Simulation summary

Within r²SCAN+rVV10, Zn<sub>2</sub>Sn<sub>2</sub>Sb<sub>3</sub>P (No. 5) is found to have a volume of the unit cell of 457.9 Å³, a number of formula units Z of 2 and a volume per atom of 28.62 Å³. Within r²SCAN+SOC, TaZrCN (No. 186) is found to have a unit cell volume of 94.85 Å³ and a number of atoms in the cell of 8. MoBeB (No. 63) was studied in r2SCAN, where its volume of the unit cell (Z = 4) equals 124.7 Å³. SrFeAlO<sub>4</sub> (No. 173) was studied in r²SCAN+U, where its unit cell volume (Z = 2) equals 206.4 Å³. Within LDA, CaZn<sub>2</sub>GaAl (No. 22) is found to have a unit cell volume (Z = 4) of 357.3 Å³. CaMg<sub>2</sub>Ag<sub>3</sub> (No. 123) was studied in PET-OMat-S (machine-learned potential), where its conventional cell volume (6 atoms) equals 125.4 Å³. Within LDA, Sc5Ag4Cd (P4/mmm) is found to have a cell volume V of 190.3 Å³, a number of atoms in the cell of 10 and a volume per atom of 19.03 Å³. Within r²SCAN+rVV10, MoPo<sub>2</sub>O<sub>7</sub> (No. 31) is found to have a unit cell volume of 311.4 Å³ and a number of atoms in the cell of 20. La<sub>2</sub>GaAl<sub>4</sub>Si (No. 38) was studied in r2SCAN, where its unit cell volume (Z = 2) equals 345.5 Å³. Sn<sub>6</sub>SiGe<sub>3</sub> (No. 160) was studied in r2SCAN, where its conventional cell volume (hexagonal axes) equals 892.6 Å³, its number of atoms in the cell equals 30 and its volume per atom equals 29.75 Å³. SrCoIrGe2 (F222) was studied in PBEsol, where its unit cell volume equals 358.1 Å³, its number of atoms in the cell equals 20 and its volume per atom equals 17.90 Å³. Within r2SCAN, Zr<sub>3</sub>Ga<sub>2</sub> (No. 127) is found to have a conventional cell volume of 200.0 Å³ and a number of atoms in the cell of 10.